DFT results

monoclinic LiSbO2 (P21/m)
functional: HSE06+BSE
n at 589 nm including e–h interaction: 2.253

rhombohedral GaNi2SbO6 (R3)
functional: r2SCAN+U
K/G: 2.14
speed of sound (longitudinal): 7.10 km/s
transverse elastic wave velocity vt: 3.81 km/s
mean sound velocity vm: 4.26 km/s
characteristic Debye temperature Θ: 582 K
κph,min: 1.7 W/(m K)

triclinic ordered AlSBr0.25Cl0.25I0.5 (P1)
functional: PBEsol+D3(BJ)
me*: 0.58 m0

a-Nb0.7Zr0.3O2.01N0.22/GaN heterojunction
functional: r2SCAN with hybrid band edges
remark: a learned potential made the glass
hole injection barrier: 0.764 eV

trigonal IrLiS2 (P-3m1)
functional: DFT (PBEsol)
incompressibility: 80 GPa

tetragonal Cu2BaSe2 (I4/mmm)
functional: DFT (r2SCAN)
formation energy per atom: -1.0 eV/atom

trigonal ordered K1.5Na0.5BeH4 (P-3m1)
functional: DFT (r2SCAN)
electron eff. mass (ab plane): 0.66 m0
electron effective mass along [001]: 0.49 m0

cubic Rb3AsTe3 (P213), temperature: 300
functional: Boltzmann equation in PET-MAD, on a structure that the potential relaxed and DFT didn't
direction-averaged lattice thermal conductivity at 300 K from the phonon BTE with a machine-learning interatomic potential: 0.19 W/(m K)
maximum directional lattice thermal conductivity κ_lat at T = 300 K (BTE with MLIP force constants): 0.19 W/(m K)
phonon thermal conductivity κph in the direction where it is lowest, from the Boltzmann equation with an ML potential at 300 K: 0.19 W/(m K)
lattice thermal conductivity anisotropy ratio κ_max/κ_min at 300 K (BTE, machine-learned potential): 1.00
mean lattice contribution to the thermal conductivity at 300 K with all elements monoisotopic (Boltzmann equation, machine-learnt potential): 0.19 W/(m K)
mean ratio of phonon linewidth to phonon frequency at 300 K from the Boltzmann equation with MLIP force constants: 7.07 %

monoclinic PbS3 (P21/m)
functional: strained cells' levels (r2SCAN, without spin-orbit coupling)
valence-band deformation potential: 1.8 eV

cubic ordered CdSe0.25S0.75 (P-43m)
functional: DFT (PBEsol)
isotropic average of the lattice thermal conductivity tensor at 300 K: 9.951 W/(m K)
Tr(κL)/3 at 300 K with zero isotopic mass variance: 10.26 W/(m K)

rhombohedral ordered BaIn1.5Ga0.5O4 (R-3m)
functional: DFT (r2SCAN)
remark: doubtful: the cell and its end members may not have kept one structure
BaIn2O4–BaGa2O4 mixing energy (Fd-3m endmembers as reference): 0.904 meV/atom

rhombohedral ordered Hg0.2Cd0.8S (R3m)
functional: r2SCAN+rVV10
ionisation energy of a hydrogen-like donor: 14.6 meV
aB* of a hydrogen-like donor: 45.2 angstrom
static permittivity εs in the screened Coulomb potential of a point charge: 10.9

Fe2ScSnO6 (P1)
functional: r2SCAN+U
incompressibility: 187 GPa

amorphous (Ta2O5)0.389(TiO2)0.611
functional: r2SCAN+rVV10
remark: a learned potential made the glass
electronic dielectric constant: 4.79
static dielectric constant: 23.8

monoclinic SnNiCoY2 (Pm)
functional: hybrid DFT (HSE06)
remark: doubtful: it includes the strain energy of another functional's geometry
Y2Ni2Sn–Y2Co2Sn mixing energy (Cmmm endmembers as reference): 181.3 meV/atom

Y2CuS (Cmcm)
functional: anisotropic Eliashberg theory in r2SCAN
superconducting transition temperature from anisotropic Eliashberg theory in r2SCAN, including any correction for spin-orbit coupling: 0.1 K